DFT results

monoclinic Cu2In2S3Se (C2, monoclinic) by PBEsol => unit cell volume (16 atoms) 345.0 Å³
cubic Ba2TiTaO6 (Fm-3m, cubic) by rMS-RPBEl => unit cell volume 542.9 Å³, number of atoms in the cell 40